Computed values

r2SCAN gives V3CrFe2 (space group P4/mmm) a largest atomic moment of 2.47 μB, a magnetisation of 0.22 T and a size of the spin polarisation at Fermi level of 2 %.

r2SCAN predicts that BaCrVOS2 (space group Imma) has a largest atomic moment of 2.84 μB, a magnetisation of 0.00 T, a size of the spin polarisation at Fermi level of 0.00 % and a lead of parallel spins over the best other order of -287.5 meV per magnetic atom.

r2SCAN predicts that Y2FeAl3 (space group R-3m) has a largest atomic moment of 2.82 μB, a magnetisation of 0.26 T, a size of the spin polarisation at Fermi level of 3 % and a lead of parallel spins over the best other order of 4 meV per magnetic atom.

r2SCAN gives infinite-layer CaCuO2 a largest atomic moment of 0.47 μB, a magnetisation of 0.00 T and a lead of parallel spins over the best other order of -42 meV per magnetic atom. In experiments on it, the ordered moment is 0.51 μB (for Cu).

r2SCAN gives LaYFe2Si2 (space group P4/nmm) a largest atomic moment of 2.39 μB, a magnetisation of 0.00 T, a size of the spin polarisation at Fermi level of 0.00 % and a lead of parallel spins over the best other order of -71 meV per magnetic atom.

r2SCAN+U gives Y5V2O12 (space group P-1) a largest atomic moment of 0.40 μB, a magnetisation of 0.00 T and a lead of parallel spins over the best other order of -4 meV per magnetic atom.

r2SCAN predicts that Gd2OS2 (space group Pnma) has a largest atomic moment of 6.86 μB, a magnetisation of 0.00 T and a lead of parallel spins over the best other order of -5 meV per magnetic atom.

r2SCAN+U gives CuIn11W12O48 (space group Cm) (remark: the magnetic order is undecided) a largest atomic moment of 0.63 μB and a magnetisation of 0.13 T.

r2SCAN+U predicts that Tl2CoMnO6 (space group R3) has a largest atomic moment of 2.79 μB, a magnetisation of 0.62 T and a lead of parallel spins over the best other order of 15 meV per magnetic atom.

r2SCAN gives PdAlF6 (space group P-1) (remark: the magnetic order is undecided) a largest atomic moment of 0.65 μB, a magnetisation of 0.00 T and a lead of parallel spins over the best other order of 0.0 meV per magnetic atom.

r2SCAN gives V3O4 (space group I4/mmm) a largest atomic moment of 1.61 μB, a magnetisation of 0.00 T, a size of the spin polarisation at Fermi level of 0.00 % and a lead of parallel spins over the best other order of -281 meV per magnetic atom.

r2SCAN gives Ba4GeO (space group C2/c) (remark: the magnetic order is undecided) a largest atomic moment of 0.09 μB, a magnetisation of 0.08 T and a size of the spin polarisation at Fermi level of 53 %.

r2SCAN+rVV10 gives Ba7O6 (space group R-3) a largest atomic moment of 0.03 μB, a magnetisation of 0.04 T and a size of the spin polarisation at Fermi level of 0.00 %.

r2SCAN gives Cu2Co2Te5Se (space group Pmmn) (remark: the magnetic order is undecided) a largest atomic moment of 0.59 μB, a magnetisation of 0.03 T, a size of the spin polarisation at Fermi level of 35 % and a lead of parallel spins over the best other order of 2 meV per magnetic atom.

r2SCAN predicts that La3BeSi3 (space group Imm2) (remark: the magnetic order is undecided) has a largest atomic moment of 0.22 μB, a magnetisation of 0.00 T, a size of the spin polarisation at Fermi level of 0.00 % and a lead of parallel spins over the best other order of -4 meV per magnetic atom.

r2SCAN+rVV10 predicts that ThMnPo3 (space group Cmcm) has a largest atomic moment of 4.41 μB, a magnetisation of 0.00 T and a lead of parallel spins over the best other order of -10 meV per magnetic atom.

r2SCAN gives MnRuSn (space group F-43m) a largest atomic moment of 3.86 μB, a magnetisation of 0.00 T, a size of the spin polarisation at Fermi level of 0.00 % and a lead of parallel spins over the best other order of -184 meV per magnetic atom.

r2SCAN predicts that Mg2FeIrO6 (space group R3) (remark: the magnetic order is undecided) has a largest atomic moment of 3.66 μB, a magnetisation of 0.34 T and a size of the spin polarisation at Fermi level of 100 %.

r2SCAN gives MnAl3 (space group P-6m2) a largest atomic moment of 2.52 μB, a magnetisation of 0.07 T, a size of the spin polarisation at Fermi level of 14 % and a lead of parallel spins over the best other order of -41 meV per magnetic atom.

r2SCAN+U predicts that Mg4VO5 (space group I4/m) has a largest atomic moment of 2.20 μB, a magnetisation of 0.00 T and a lead of parallel spins over the best other order of -41 meV per magnetic atom.

r2SCAN+U gives CoFeO(PO4) (space group Pnma) a largest atomic moment of 3.90 μB, a magnetisation of 0.00 T and a lead of parallel spins over the best other order of -73 meV per magnetic atom.

r2SCAN+U gives LiCrTiO4 (space group P4_122) a largest atomic moment of 2.40 μB, a magnetisation of 0.00 T and a lead of parallel spins over the best other order of -22 meV per magnetic atom.

r2SCAN gives Ba3Ru2O9 (space group R-3c) a largest atomic moment of 0.94 μB, a magnetisation of 0.23 T, a size of the spin polarisation at Fermi level of 100 % and a lead of parallel spins over the best other order of 9 meV per magnetic atom.

r2SCAN+U gives Mg2VO3 (space group P-3m1) a largest atomic moment of 2.18 μB, a magnetisation of 0.00 T and a lead of parallel spins over the best other order of -272 meV per magnetic atom.